Calculated properties

tetragonal intermetallic MnNi8 (space group I4/mmm) by r2SCAN meta-GGA => plasma frequency 5.79 eV, rms Fermi velocity 4.13 ×10⁵ m/s, resistivity times mean free path 8.55 ×10⁻¹⁶ Ω m², lowest plasma frequency 5.68 eV, highest plasma frequency 5.84 eV, resistivity times mean free path along best axis 8.54 ×10⁻¹⁶ Ω m²
tetragonal intermetallic NiCu3 (space group I4/mmm) by r2SCAN meta-GGA => plasma frequency 6.22 eV, rms Fermi velocity 6.37 ×10⁵ m/s, resistivity times mean free path 8.27 ×10⁻¹⁶ Ω m², lowest plasma frequency 6.06 eV, highest plasma frequency 6.53 eV, resistivity times mean free path along best axis 7.33 ×10⁻¹⁶ Ω m²
orthorhombic intermetallic Mg2Pd8Bi (space group Immm) by r2SCAN meta-GGA => plasma frequency 4.20 eV, rms Fermi velocity 5.81 ×10⁵ m/s, resistivity times mean free path 17.2 ×10⁻¹⁶ Ω m², lowest plasma frequency 3.75 eV, highest plasma frequency 4.66 eV, resistivity times mean free path along best axis 15.1 ×10⁻¹⁶ Ω m²
Ba4Mg3Zn2 (space group C2/m) by r2SCAN meta-GGA => plasma frequency 2.16 eV, rms Fermi velocity 3.31 ×10⁵ m/s, resistivity times mean free path 39.2 ×10⁻¹⁶ Ω m², lowest plasma frequency 1.27 eV, highest plasma frequency 3.09 eV, resistivity times mean free path along best axis 21.6 ×10⁻¹⁶ Ω m²
Mo3Pt2N (space group P4132) by r2SCAN meta-GGA => plasma frequency 1.25 eV, rms Fermi velocity 2.07 ×10⁵ m/s, resistivity times mean free path 70.9 ×10⁻¹⁶ Ω m²
tetragonal intermetallic Ti9InGa2 (space group P4/mmm) by r2SCAN meta-GGA => plasma frequency 2.49 eV, rms Fermi velocity 2.18 ×10⁵ m/s, resistivity times mean free path 18.3 ×10⁻¹⁶ Ω m², lowest plasma frequency 2.42 eV, highest plasma frequency 2.53 eV, resistivity times mean free path along best axis 17.6 ×10⁻¹⁶ Ω m²
trigonal intermetallic Ti5Cr7 (space group P-3m1) by r2SCAN meta-GGA => plasma frequency 2.89 eV, rms Fermi velocity 2.41 ×10⁵ m/s, resistivity times mean free path 16.2 ×10⁻¹⁶ Ω m², lowest plasma frequency 1.67 eV, highest plasma frequency 3.34 eV, resistivity times mean free path along best axis 12.6 ×10⁻¹⁶ Ω m²
monoclinic yttrium nickel sulfide Y6Ni2S (space group P21/c) by r2SCAN meta-GGA => plasma frequency 1.54 eV, rms Fermi velocity 1.61 ×10⁵ m/s, resistivity times mean free path 36.4 ×10⁻¹⁶ Ω m², lowest plasma frequency 1.48 eV, highest plasma frequency 1.64 eV, resistivity times mean free path along best axis 33.2 ×10⁻¹⁶ Ω m²
Sr2Ca3Pd2 (space group C2/m) by r2SCAN meta-GGA => plasma frequency 2.36 eV, rms Fermi velocity 4.01 ×10⁵ m/s, resistivity times mean free path 38.0 ×10⁻¹⁶ Ω m², lowest plasma frequency 2.15 eV, highest plasma frequency 2.57 eV, resistivity times mean free path along best axis 34.3 ×10⁻¹⁶ Ω m²
MgZrZn2 (space group P4/mmm) by r2SCAN meta-GGA => plasma frequency 5.05 eV, rms Fermi velocity 6.82 ×10⁵ m/s, resistivity times mean free path 13.5 ×10⁻¹⁶ Ω m², lowest plasma frequency 3.76 eV, highest plasma frequency 6.96 eV, resistivity times mean free path along best axis 7.51 ×10⁻¹⁶ Ω m²
Sr2Au4In3 (space group Cmce) by r2SCAN meta-GGA => plasma frequency 3.79 eV, rms Fermi velocity 6.01 ×10⁵ m/s, resistivity times mean free path 21.9 ×10⁻¹⁶ Ω m², lowest plasma frequency 3.58 eV, highest plasma frequency 4.08 eV, resistivity times mean free path along best axis 19.0 ×10⁻¹⁶ Ω m²
orthorhombic copper palladium telluride CuPd2Te2 (space group Ibam) by r2SCAN meta-GGA => plasma frequency 4.38 eV, rms Fermi velocity 5.05 ×10⁵ m/s, resistivity times mean free path 14.2 ×10⁻¹⁶ Ω m², lowest plasma frequency 3.56 eV, highest plasma frequency 5.39 eV, resistivity times mean free path along best axis 9.41 ×10⁻¹⁶ Ω m²
tetragonal intermetallic ScIrIn5 (space group P4/mmm) by r2SCAN meta-GGA => plasma frequency 4.61 eV, rms Fermi velocity 7.38 ×10⁵ m/s, resistivity times mean free path 17.8 ×10⁻¹⁶ Ω m², lowest plasma frequency 3.87 eV, highest plasma frequency 4.94 eV, resistivity times mean free path along best axis 15.8 ×10⁻¹⁶ Ω m²
tetragonal ordered YSb0.8P0.2 (space group I4/mmm) by r2SCAN+rVV10 => plasma frequency 1.83 eV, rms Fermi velocity 5.79 ×10⁵ m/s, resistivity times mean free path 88.6 ×10⁻¹⁶ Ω m², lowest plasma frequency 1.80 eV, highest plasma frequency 1.90 eV, resistivity times mean free path along best axis 84.5 ×10⁻¹⁶ Ω m²
orthorhombic intermetallic Sc3AuGa3 (space group Imm2) by r2SCAN meta-GGA => plasma frequency 3.48 eV, rms Fermi velocity 4.02 ×10⁵ m/s, resistivity times mean free path 17.4 ×10⁻¹⁶ Ω m², lowest plasma frequency 1.97 eV, highest plasma frequency 4.96 eV, resistivity times mean free path along best axis 9.38 ×10⁻¹⁶ Ω m²
tetragonal intermetallic Ba4CuZn (space group P4/mmm) by r2SCAN+rVV10 => plasma frequency 2.87 eV, rms Fermi velocity 3.58 ×10⁵ m/s, resistivity times mean free path 23.2 ×10⁻¹⁶ Ω m², lowest plasma frequency 2.05 eV, highest plasma frequency 3.20 eV, resistivity times mean free path along best axis 19.0 ×10⁻¹⁶ Ω m²
TiV3B4 (space group Pmm2) by r2SCAN meta-GGA => plasma frequency 3.43 eV, rms Fermi velocity 3.75 ×10⁵ m/s, resistivity times mean free path 16.5 ×10⁻¹⁶ Ω m², lowest plasma frequency 2.91 eV, highest plasma frequency 4.05 eV, resistivity times mean free path along best axis 12.4 ×10⁻¹⁶ Ω m²
orthorhombic palladium bismuth selenide Pd3BiSe (space group Imma) by r2SCAN meta-GGA => plasma frequency 4.15 eV, rms Fermi velocity 5.05 ×10⁵ m/s, resistivity times mean free path 15.6 ×10⁻¹⁶ Ω m², lowest plasma frequency 3.55 eV, highest plasma frequency 4.72 eV, resistivity times mean free path along best axis 13.1 ×10⁻¹⁶ Ω m²
V3W (space group Immm) by r2SCAN meta-GGA => plasma frequency 6.46 eV, rms Fermi velocity 4.16 ×10⁵ m/s, resistivity times mean free path 5.36 ×10⁻¹⁶ Ω m², lowest plasma frequency 5.47 eV, highest plasma frequency 7.34 eV, resistivity times mean free path along best axis 4.12 ×10⁻¹⁶ Ω m²
orthorhombic lutetium iridium germanide Lu3Ir2Ge3 (space group Cmcm) by r2SCAN meta-GGA => plasma frequency 3.16 eV, rms Fermi velocity 4.70 ×10⁵ m/s, resistivity times mean free path 25.0 ×10⁻¹⁶ Ω m², lowest plasma frequency 2.46 eV, highest plasma frequency 4.11 eV, resistivity times mean free path along best axis 17.0 ×10⁻¹⁶ Ω m²
tetragonal BaCu4SbAs2 (space group P4/mmm) by r2SCAN meta-GGA => plasma frequency 4.14 eV, rms Fermi velocity 6.25 ×10⁵ m/s, resistivity times mean free path 18.6 ×10⁻¹⁶ Ω m², lowest plasma frequency 2.76 eV, highest plasma frequency 4.68 eV, resistivity times mean free path along best axis 14.7 ×10⁻¹⁶ Ω m²
orthorhombic copper hafnium silicide Cu2HfSi (space group Cmcm) by r2SCAN meta-GGA => plasma frequency 3.56 eV, rms Fermi velocity 4.76 ×10⁵ m/s, resistivity times mean free path 19.9 ×10⁻¹⁶ Ω m², lowest plasma frequency 3.13 eV, highest plasma frequency 4.06 eV, resistivity times mean free path along best axis 16.0 ×10⁻¹⁶ Ω m²
monoclinic rubidium cobalt niobium sulfide RbCoNbS3 (space group P21/m) by r2SCAN meta-GGA => plasma frequency 0.36 eV, rms Fermi velocity 1.27 ×10⁵ m/s, resistivity times mean free path 562 ×10⁻¹⁶ Ω m², lowest plasma frequency 0.09 eV, highest plasma frequency 0.59 eV, resistivity times mean free path along best axis 232 ×10⁻¹⁶ Ω m²
orthorhombic intermetallic Ti2NbPt3 (space group Imma) by r2SCAN meta-GGA => plasma frequency 4.78 eV, rms Fermi velocity 4.52 ×10⁵ m/s, resistivity times mean free path 10.7 ×10⁻¹⁶ Ω m², lowest plasma frequency 4.08 eV, highest plasma frequency 5.59 eV, resistivity times mean free path along best axis 8.12 ×10⁻¹⁶ Ω m²
hexagonal scandium gold germanide ScAuGe (space group P-6m2) by r2SCAN meta-GGA => plasma frequency 1.46 eV, rms Fermi velocity 3.67 ×10⁵ m/s, resistivity times mean free path 116 ×10⁻¹⁶ Ω m², lowest plasma frequency 1.10 eV, highest plasma frequency 1.62 eV, resistivity times mean free path along best axis 110 ×10⁻¹⁶ Ω m²
orthorhombic palladium monosilicide by r2SCAN meta-GGA => plasma frequency 5.45 eV, rms Fermi velocity 8.29 ×10⁵ m/s, resistivity times mean free path 14.2 ×10⁻¹⁶ Ω m², lowest plasma frequency 5.02 eV, highest plasma frequency 6.02 eV, resistivity times mean free path along best axis 11.3 ×10⁻¹⁶ Ω m²
monoclinic calcium hafnium tantalum arsenide Ca2HfTaAs4 (space group P2/m) by r2SCAN meta-GGA => plasma frequency 3.51 eV, rms Fermi velocity 5.82 ×10⁵ m/s, resistivity times mean free path 24.0 ×10⁻¹⁶ Ω m², lowest plasma frequency 2.31 eV, highest plasma frequency 4.19 eV, resistivity times mean free path along best axis 17.4 ×10⁻¹⁶ Ω m²
tetragonal calcium iridium silver carbide Ca2IrAgC (space group P4/mmm) by r2SCAN meta-GGA => plasma frequency 4.75 eV, rms Fermi velocity 7.35 ×10⁵ m/s, resistivity times mean free path 16.4 ×10⁻¹⁶ Ω m², lowest plasma frequency 2.49 eV, highest plasma frequency 7.43 eV, resistivity times mean free path along best axis 6.87 ×10⁻¹⁶ Ω m²
AlSnSe (space group R-3m) by r2SCAN+rVV10 => plasma frequency 2.00 eV, rms Fermi velocity 4.47 ×10⁵ m/s, resistivity times mean free path 62.9 ×10⁻¹⁶ Ω m², lowest plasma frequency 0.83 eV, highest plasma frequency 2.38 eV, resistivity times mean free path along best axis 46.3 ×10⁻¹⁶ Ω m²
tetragonal intermetallic CaYPd2 (space group P4/mmm) by r2SCAN meta-GGA => plasma frequency 5.73 eV, rms Fermi velocity 7.69 ×10⁵ m/s, resistivity times mean free path 11.9 ×10⁻¹⁶ Ω m², lowest plasma frequency 5.48 eV, highest plasma frequency 5.85 eV, resistivity times mean free path along best axis 11.4 ×10⁻¹⁶ Ω m²
orthorhombic intermetallic Sr2NiCu3 (space group Fmmm) by r2SCAN meta-GGA => plasma frequency 3.96 eV, rms Fermi velocity 5.29 ×10⁵ m/s, resistivity times mean free path 17.7 ×10⁻¹⁶ Ω m², lowest plasma frequency 3.67 eV, highest plasma frequency 4.21 eV, resistivity times mean free path along best axis 15.0 ×10⁻¹⁶ Ω m²
tetragonal intermetallic Ca2ScPd4Sn3 (space group P-4m2) by r2SCAN meta-GGA => plasma frequency 3.62 eV, rms Fermi velocity 5.00 ×10⁵ m/s, resistivity times mean free path 19.6 ×10⁻¹⁶ Ω m², lowest plasma frequency 2.33 eV, highest plasma frequency 4.11 eV, resistivity times mean free path along best axis 15.3 ×10⁻¹⁶ Ω m²